crystal, symmetry, functional, formation energy per atom [eV atom⁻¹]
O2 Rb1 Tl1, R-3m, DFT (r2SCAN), -1.12
Al4 C5 Hf1, R-3m, DFT (PBEsol), 0.22